First-principles data

crystal & symmetry & case & method & remark & result & measured \\
\hline
Ti$_2$AlB$_6$ (titanium aluminum boride) & P6/mmm & - & r²SCAN & - & plasma frequency ω$_p$ 4.39 eV; RMS Fermi velocity 6.20 ×10⁵ m/s; product of resistivity and mean free path 16.5 ×10⁻¹⁶ Ω m²; ħω_p,min 4.15 eV; largest principal plasma frequency 4.50 eV; ρλ product along the best axis 15.1 ×10⁻¹⁶ Ω m² & - \\
VC (vanadium monocarbide) & P6$_3$/mmc & relaxed from the NiAs structure type & HSEsol & - & density of states within about 0.2 eV of the Fermi energy 0.386 states/eV per atom; Fermi-surface average of v$_F$ 5.677 10⁵ m/s & - \\
Na$_2$BeSiO$_4$ & P2$_1$/c & sodium monovacancy, Wyckoff 4e, x = 0.26, y = 0.68, z = 0.14 & r2SCAN with HSE06 band edges & further charges may be stable & zero-phonon line (ZPL) for electron capture at q = 0 4.69 eV; relaxation energy for electron capture in charge state 0 1.44 eV; mean phonon energy E$_{ph}$ for capture of an electron by the 0 charge state 81 meV; lower limit of the Huang-Rhys parameter for electron capture at q = 0 17.8; classical NMP barrier (e⁻ capture, initial charge state 0) 1.82 eV; peak photon energy emitted if electron capture by the 0 charge state is radiative 3.24 eV & - \\
Y$_4$CoPt$_3$ intermetallic & Pmm2 & - & r²SCAN & - & elastic stiffness constant C$_{44}$ 38.6 GPa; elastic stiffness constant C$_{55}$ 28.1 GPa; elastic stiffness constant C$_{66}$ 37.4 GPa & - \\
SrIrIn$_2$ intermetallic & Cmcm & - & r²SCAN & - & n(Ir 5d) per atom summed over filled states 8.4; band center ε_5d − E$_F$ of occupied Ir states -2.09 eV; n(In 5s) per atom summed over filled states 1.3; band center ε_5s − E$_F$ of occupied In states -5.65 eV; n(In 5p) per atom summed over filled states 2.2; band center ε_5p − E$_F$ of occupied In states -2.73 eV & - \\
NaCuZrS$_3$ (sodium copper zirconium sulfide) & Cmcm & sulfur monovacancy, Wyck. 8f, x/a = 0, y/b = 0.37, z/c = 0.56 & r2SCAN with HSE06 band edges & - & number of unpaired electrons (q = +2) 0.00; number of unpaired electrons (q = +1) 1; number of unpaired electrons (q = 0) 0.00 & - \\
ZrPd2In & - & (110) film, about 7 Å thick, with Ga for the outermost In & TASK & - & work function 3.8 eV & - \\
LaVNiP$_2$ (lanthanum vanadium nickel phosphide) & I$\bar{4}$m2 & (100) surface plane, 3.8 Å thick film & r²SCAN & - & magnetization M 0.4 Bohr magnetons per atom & - \\
AgSeF$_6$ & Fm$\bar{3}$m & - & r²SCAN & - & λ$_{dip}$ (reflectance) 450 nm; reflectivity at the dip wavelength 0.0 % & - \\
VPt on AlGaAs2(001) & - & - & r2SCAN with HSE06 band edges & this method failed its lab check & Φ$_{Bn}$ 1.00 eV; Φ$_{Bp}$ 0.74 eV & - \\
Rb$_2$VBr$_2$Cl$_4$ & I4/mmm & - & r2SCAN+U+rVV10 & - & first-order pressure coefficient of the electronic gap -68.1 meV/GPa; calculated dE_g/d ln V 1.24 eV; calculated logarithmic volume derivative of the minimum direct bandgap 1.24 eV; fractional change in magnetic moment per fractional change in volume 0.07; B 18.2 GPa & - \\
SrMo2O4 & I41/amd & - & PBEsol & - & G$_H$ 38.40 GPa; Young's modulus (Voigt–Reuss–Hill average) 105.9 GPa; maximum atom-resolved spin moment 1.231 μB; Poisson's ratio from the Hill-averaged bulk and shear moduli 0.379; polycrystalline longitudinal elastic wave velocity v$_l$ 5.463 km/s; S-wave velocity of the polycrystalline material 2.409 km/s & - \\
Rb$_2$Mg$_5$As$_4$ (rubidium magnesium arsenide) & Cmcm & rubidium monovacancy, in the growth environment that most promotes this defect & r2SCAN+rVV10 with HSE06 band edges & further charges may be stable & E$_{form}$ (E$_F$ at midgap) 0.62 eV & - \\
Ba$_2$Ni$_5$Ga$_4$ intermetallic & Fmmm & - & r²SCAN & - & plasma frequency ω$_p$ 2.75 eV; RMS Fermi velocity 3.03 ×10⁵ m/s; product of resistivity and mean free path 22.0 ×10⁻¹⁶ Ω m²; ħω_p,min 2.15 eV; largest principal plasma frequency 3.51 eV; ρλ product along the best axis 14.5 ×10⁻¹⁶ Ω m² & - \\
ZrOsAs (zirconium osmium arsenide) & P$\bar{6}$2m & - & r²SCAN & - & calculated band gap E$_g$ 0.0 eV & band gap = 0 eV (C22 (Fe2P type), a metal, no gap) \\
Ba$_2$SrZr$_2$SnO$_9$ & P$\bar{3}$m1 & - & r²SCAN & - & heat of formation -3.3 eV atom⁻¹ & - \\